DFT results

Task: estimate the r²SCAN result for K3Sb7O9S3 (space group P63, hexagonal).
Answer: nearest neighbours (Sb–O) 1.97 Å, nearest neighbours (Sb–S) 2.43 Å and nearest neighbours (K–O) 2.75 Å

Q: What does PBEsol+DMFT give for a (001)-cut slab of Nb2Co7 (thickness: approx. 12 Å)?
A: The largest lasting moment of a d shell in the paramagnet is 0.736 μB, the largest instantaneous moment of a d shell is 1.777 μB and the mass enhancement of the quasiparticles is 1.810.

Task: estimate the r2SCAN+U+rVV10 result for InTiSnI6 (space group C2, monoclinic).
Answer: energy above hull 52 meV/atom, density 4.70 g/cm³ and formation energy with spin-orbit coupling -0.640 eV/atom

Q: What does r²SCAN give for Cs3K2TlF6 (space group C2/m, monoclinic)?
A: The mean Bader charge (Cs) is 0.88 e, the mean Bader charge (K) is 0.88 e, the mean Bader charge (Tl) is 0.82 e and the mean Bader charge (F) is -0.87 e.

Q: What does r²SCAN give for MgMn2Zn3S2Se4 (space group Cm, monoclinic)?
A: The volume is 23.1 Å³/atom.

Q: What does r2SCAN+rVV10 and r2SCAN give for MgGaAlTe2Se2 (space group C2, monoclinic) (remark: signs depend on the cell's orientation)?
A: The piezoelectric stress coefficient (e14) is 0.01 C/m², the piezoelectric stress coefficient (e16) is 0.11 C/m², the piezoelectric stress coefficient (e21) is 0.19 C/m², the piezoelectric stress coefficient (e22) is -0.03 C/m², the piezoelectric stress coefficient (e23) is -0.12 C/m² and the piezoelectric stress coefficient (e25) is 0.02 C/m².

Q: What does r²SCAN give for MgIr2S4 (space group Fd-3m, cubic)?
A: The bulk modulus is 116 GPa.

Task: estimate the rVV10 result for Ga5N4 (space group R-3m, rhombohedral).
Answer: lowest optical phonon at the zone centre (negative if imaginary) 49.02 cm⁻¹

Task: estimate the r²SCAN result for YNiRh4Ga2 (space group P4/mmm, tetragonal).
Answer: electrons per atom (filled shells, Ga 4s) 1.1, band centre from the Fermi level (filled shells, Ga 4s) -7.05 eV, electrons per atom (filled shells, Ga 4p) 2.1 and band centre from the Fermi level (filled shells, Ga 4p) -3.50 eV

Task: estimate the r2SCAN+rVV10 result for the (100) surface of TiP2O7 (space group Fdd2).
Answer: surface energy 0.84 J/m2

Task: estimate the GGA-PBEsol result for K2Zn2PAs (space group P-6m2, hexagonal).
Answer: mean electron mass 0.08 m_e

Q: What does r²SCAN give for Ca2Ni2Ga (space group C2/c, monoclinic)?
A: The wavelength (dip in reflectance) is 420 nm and the reflectance (dip in reflectance) is 48 %.

Task: estimate the r²SCAN result for the (100) surface of MnFeB2 (space group Amm2) (ending in MnB over FeB).
Answer: work function 4.56 eV

Task: estimate the r2SCAN+rVV10 result for Tl2MnZr2Te6 (space group C2/m, monoclinic).
Answer: field gradient Vzz (Tl) -6.00 ×10²¹ V/m², field gradient's asymmetry (Tl) 0.70, field gradient Vzz (Mn) -1.00 ×10²¹ V/m², field gradient's asymmetry (Mn) 0.57, quadrupole coupling size (Mn) 8.00 MHz and highest NQR line (Mn) 2.27 MHz

Q: What does r²SCAN give for Ti4NbIn3 (space group I4/mmm, tetragonal)?
A: The shear modulus is 49 GPa and the Young's modulus is 128 GPa.

Q: What does r2SCAN+rVV10 give for C18H12FeN5O3 (space group P21, monoclinic)?
A: The electrons per atom (filled shells, Fe 3d) is 6.4, the band centre from the valence band top (filled shells, Fe 3d) is -1.95 eV, the electrons per atom (filled shells, C 2p) is 2.5, the band centre from the valence band top (filled shells, C 2p) is -5.57 eV, the electrons per atom (filled shells, O 2p) is 4.4 and the band centre from the valence band top (filled shells, O 2p) is -4.47 eV.

Task: estimate the r2SCAN shifted to the HSE06 gap + SOC result for Pb(PF6)F (space group P-1).
Answer: refractive index at long wavelengths 1.60, electronic permittivity 2.57, refractive index at 589 nm 1.62, birefringence at long wavelengths 0.042, birefringence at 589 nm 0.045 and Abbe number 54

Task: estimate the r2SCAN+U result for Ba3Mn2TiO9 (space group P63/mmc, hexagonal).
Answer: electrons per atom (filled shells, Ba 5p) 5.9, band centre from the valence band top (filled shells, Ba 5p) -10.18 eV, electrons per atom (filled shells, Mn 3d) 4.8, band centre from the valence band top (filled shells, Mn 3d) -3.74 eV, electrons per atom (filled shells, Ti 3d) 2.0 and band centre from the valence band top (filled shells, Ti 3d) -3.00 eV

Q: What does r²SCAN give for orthorhombic Sr2ScGaO5?
A: The powder d is 0.94 pm/V, the largest d with pump and harmonic polarised alike is 1.32 pm/V and the Miller ratio is 0.051 pm/V.

Q: What does PET-OMAD-S (machine-learned potential) give for Au8ZnAl2 (space group P-1, triclinic)?
A: The shear modulus (Hill average) is 21.80 GPa, the Young's modulus (Hill average) is 62.17 GPa, the Poisson's ratio (Hill average) is 0.426, the longitudinal speed of sound in a polycrystal is 3.313 km/s, the transverse speed of sound in a polycrystal is 1.190 km/s and the elastic Debye temperature is 157.7 K.

Task: estimate the HSE06+BSE result for Sr2V2O7 (space group C2/m).
Answer: binding energy of the lowest direct exciton 2.497 eV and energy of the lowest bright exciton 3.067 eV

Q: What does r²SCAN give for a (20-23)-oriented surface of GaTi4N3 (space group P63/mmc, hexagonal)?
A: The surface energy is 2.13 J/m2.

Task: estimate the TASK result for BaCuPSe4 (space group I-4, tetragonal).
Answer: mean electron mass 2.00 m_e

Q: What does r²SCAN give for Sr2Ag3ZnGe4 (space group P-4m2)?
A: The energy of formation is -0.31 eV/atom.